DFT results

## AlGa2Cu (space group P21/m)
r2SCAN results
hyperbolic bandwidth: 0.00 eV
⟨ε2^inter⟩ (800–2500 nm): 35

## ZnMg2SrGe (space group I4mm)
r2SCAN results
hyperbolic bandwidth: 0.00 eV
⟨ε2^inter⟩ (800–2500 nm): 11

## PdMgSr (space group Pnma)
r2SCAN results
hyperbolic bandwidth: 0.00 eV
⟨ε2^inter⟩ (800–2500 nm): 36

## ordered LaPd2Ge0.5Si1.5 (space group P-4m2)
r2SCAN results
hyperbolic bandwidth: 0.00 eV
⟨ε2^inter⟩ (800–2500 nm): 33

## GaCu3Y4 (space group R-3m)
r2SCAN results
hyperbolic bandwidth: 0.00 eV
⟨ε2^inter⟩ (800–2500 nm): 27

## Ca2Pd4Ge3Bi (space group P-4m2)
r2SCAN results
hyperbolic bandwidth: 0.11 eV
⟨ε2^inter⟩ (800–2500 nm): 40

## Y4NSe2S (space group P2/m)
r2SCAN results
hyperbolic bandwidth: 0.00 eV
⟨ε2^inter⟩ (800–2500 nm): 20

## AgPt3Y4 (space group R-3m)
r2SCAN results
hyperbolic bandwidth: 0.00 eV
⟨ε2^inter⟩ (800–2500 nm): 20

## LaIrGa2Al4 (space group P4/mmm)
r2SCAN results
hyperbolic bandwidth: 0.00 eV
⟨ε2^inter⟩ (800–2500 nm): 37

## In2AuPt2 (space group P4/mbm)
r2SCAN results
hyperbolic bandwidth: 0.00 eV
⟨ε2^inter⟩ (800–2500 nm): 29

## Mg2Rh2Ga3 (space group C2/m)
r2SCAN results
hyperbolic bandwidth: 0.00 eV
⟨ε2^inter⟩ (800–2500 nm): 37

## Au8Ca3Sb (space group R3m)
r2SCAN results
hyperbolic bandwidth: 0.00 eV
⟨ε2^inter⟩ (800–2500 nm): 52